DFT results

Crystal  Space group  Case  Theory  Average lattice thermal conductivity at 300 K from the Boltzmann transport equation (machine-learned potential, mass of one element changed) [W/m-K]  Directionally averaged lattice thermal conductivity of the isotopically pure crystal at 300 K from the Boltzmann transport equation using a machine-learned interatomic potential, with a modified mass for one element [W/m-K]  Average phonon linewidth-to-frequency ratio at 300 K from the Boltzmann transport equation using a machine-learned potential with the mass of one element altered [%]  off-diagonal share of the phonon thermal conductivity at 300 K (BTE, machine-learned force field, mass of one atomic species changed) [%]  Four-phonon scattering fraction for heat-carrying phonons at 300 K (BTE, MLIP, one element's mass changed) [%]  Phonon MFP at 50% κL accumulation at 300 K from the MLIP-based BTE with the atomic mass of one element modified [nm]
MgHg2CdTe4  I-42m  temperature: 300, mass of: Hg, mass: 112.4  Boltzmann equation in PET-MAD, on a structure that the potential relaxed and DFT didn't, with Hg's mass set to 112.4  1.82  1.84  3.54  4.89  30.6  103.4